crystal & symmetry & method & result \\
\hline
YLuF6 & P2/m & DFT-PBE & cell volume (Z = 1) 116.8 Å³ \\
Tl2HgSiSe4 & I-42m & DFT-PBEsol & conventional cell volume 418.9 Å³; number of atoms in the cell 16 \\